Compound, Space group, Functional, Result
Ga5P2As3, Imm2, PBEsol, unit cell volume 431.8 Å³; number of formula units Z 2; volume per atom 21.59 Å³
FeRuP3, "Cmc21, orthorhombic", r2SCAN+rVV10, unit cell volume (20 atoms) 275.2 Å³; volume per atom 13.76 Å³
RbAuCl4, "C2/c, monoclinic", BEEF-vdW, cell volume (24 atoms) 790.1 Å³
W2Ru2CuAl3, "P4mm, tetragonal", PBEsol, volume of the conventional unit cell (Z = 1) 114.9 Å³
Ti2RhNiAg2Al2, "Fmm2, orthorhombic", r2SCAN, conventional cell volume 964.1 Å³; number of atoms in the cell 64
TaNb2W8, "C2/m, monoclinic", MACE-MPA-0 (machine-learned potential), cell volume V 364.7 Å³; number of atoms in the cell 22
MgZn3Te4, "P3m1, trigonal", B3PW91, unit-cell volume 242.1 Å³; number of formula units Z 1
K3Pu2O7, "I4/mmm, tetragonal", r2SCAN, unit cell volume (Z = 2) 395.8 Å³; volume per atom 16.49 Å³